First-principles data

CaRuIrGe2 (I-4m2) by r2SCAN → Ca 3d PDOS at EF (states/eV/Ca atom) 0.38, Ru 4d PDOS at EF (states/eV/Ru atom) 0.84, Ir 5d PDOS at EF (states/eV/Ir atom) 0.37, Ge 4s PDOS at EF (states/eV/Ge atom) 0.070, Ge 4p PDOS at EF (states/eV/Ge atom) 0.23
CoNiZn2 (I4/mmm) by r2SCAN → unsigned quadrupole coupling constant (QCC) of Ni 9.23 MHz, highest pure quadrupole resonance frequency of nickel 4.61 MHz, electric field gradient Vzz at Zn -1.97 ×10²¹ V/m², (Vxx − Vyy)/Vzz at the Zn site 0.00, unsigned quadrupole coupling constant (QCC) of Zn 5.81 MHz, highest pure quadrupole resonance frequency of zinc 1.74 MHz
Cs2PuO2F4 (C2/m) by r2SCAN → energy offset ΔE to the next same-spin valence band 0.32 eV, energy offset to the valence-band maximum of the other spin channel 0.87 eV
ScSAt (Pmmn) by HSE06 → calculated band-gap energy 2.13 eV
Pm-3n V3Sb(110) on F-43m CdSe(110) by r2SCAN+rVV10 (remark: this method failed a lab check: work of separation) → interfacial work of separation 2.75 J/m^2
Ga2PAs (R-3m) by sX-LDA → calculated Eg^dir 1.290 eV; vs experiment: GaP0.5As0.5 (alloy, F-43m): smallest direct gap 2.04 eV (polycrystal, 1e+17 carriers per cm³, 300 K, electroreflectance)
MgCd3OTe3 (Pm) by MACE-MPA-0 (machine-learned potential) → minimum optical phonon frequency ω_min at the Γ point (imaginary modes negative) -72.31 cm⁻¹
NiPd2Au (R-3m) by r2SCAN → 450 nm reflectance 63 %, 550 nm reflectance 64 %, 633 nm reflectance 66 %, 650 nm reflectance 66 %